Calculated properties

## TaPt (Pmma)
GGA-PBEsol results
conventional cell volume: 63.76 Å³
number of formula units Z: 2

## Pb₂SSe (P4/nmm)
r2SCAN+SOC results
unit-cell volume: 223.5 Å³
number of formula units Z: 2

## SiSSe (P3m1)
PBE+D3(BJ) results
unit cell volume (Z = 1): 57.98 Å³

## Cs₂LaBiS₄ (P2/m)
r²SCAN results
unit cell volume: 254.4 Å³
number of atoms in the cell: 8

## Ba₄Sc₂Nb₁₀O₁₇F₂ (I4/mmm)
r²SCAN results
cell volume V (70 atoms): 973.7 Å³

## YRh₂Ga (Fm-3m)
r²SCAN results
conventional cell volume (16 atoms): 263.5 Å³
volume per atom: 16.47 Å³

## Ti₃HfCN₃ (P4mm)
MACE-MPA-0 (machine-learned potential) results
unit-cell volume (8 atoms): 83.02 Å³
volume per atom: 10.38 Å³

## hexagonal Dy₂O₃
GAM results
unit-cell volume (Z = 1): 72.52 Å³
volume per atom: 14.50 Å³

## La2ZnRhO6 (P21/c)
r²SCAN results
unit-cell volume: 249.2 Å³
number of formula units Z: 2

## Hf₃ZrO (C2/m)
r²SCAN results
unit cell volume: 369.8 Å³
number of atoms in the cell: 20

## CoAgCu₃ (R3m)
HSE results
unit cell volume (hexagonal axes): 202.7 Å³
number of atoms in the cell: 15
volume per atom: 13.51 Å³

## CdBeO2 (I-42d)
r²SCAN results
cell volume V (16 atoms): 165.6 Å³

## NaSc₂AgO₄ (C2/m)
GGA-PBEsol results
unit cell volume (16 atoms): 192.0 Å³

## PtCo₃Rh₂Al₆ (Amm2)
PET-OMat-S (machine-learned potential) results
unit cell volume: 308.4 Å³
number of atoms in the cell: 24
volume per atom: 12.85 Å³

## VCo3Si4 (R3)
PET-OMat-S (machine-learned potential) results
cell volume (hexagonal axes): 279.7 Å³
number of atoms in the cell: 24

## Sr₃OTe₂ (C2/c)
r²SCAN results
conventional cell volume: 1541 Å³
number of formula units Z: 8
volume per atom: 32.10 Å³

## ZrTe (P-6m2)
GGA-PBEsol results
volume of the conventional unit cell: 46.59 Å³
number of formula units Z: 1

## CaMgZnSi₂ (I-4m2)
mBEEF results
cell volume V: 196.5 Å³
number of formula units Z: 2
volume per atom: 19.65 Å³

## V5W(PO4)6 (P1)
r2SCAN+U results
cell volume (36 atoms): 443.2 Å³
volume per atom: 12.31 Å³

## MgCaO₂ (Ama2)
MACE-MPA-0 (machine-learned potential) results
volume of the conventional unit cell (Z = 8): 497.9 Å³

## fluorite-type AuIn₂
SevenNet-l3i5 (machine-learned potential) results
cell volume: 300.0 Å³
number of formula units Z: 4

## Ti₂CN (P-6m2)
GGA-PBEsol results
unit-cell volume: 45.25 Å³
number of formula units Z: 1

## CsRuF₃ (Pm-3m)
r²SCAN results
unit cell volume: 78.60 Å³
number of atoms in the cell: 5
volume per atom: 15.72 Å³

## AuCu₈ (I4/mmm)
GFN1-xTB (tight binding) results
cell volume: 260.4 Å³
number of atoms in the cell: 18